Crystal & Space group & Functional & Computed smallest direct gap [eV] \\
\hline
Ba₂LiO₂F & R3̄m, #166 & DD-r2SCANH & 6.574 \\
Zr₄SnS₇Se₃ & P3m1, #156 & r2SCAN+D3(BJ) & 1.324 \\